Computed values

formula  symmetry  system  functional  remark  G0W0 ionization potential of the most stable surface [eV]  G0W0 electron affinity of the most stable surface [eV]
Al2O7Sb2Sr  R32  (0001) slab  band alignment in G0W0 (on r2SCAN's bands)  about 0.9 eV more on a face of like energy  6.52  0.96
lithium calcium titanium oxide (Li2CaTiO4)  I-42m  (0 0 1) slab  band alignment in G0W0 (on r2SCAN's bands)  -  6.58  -0.69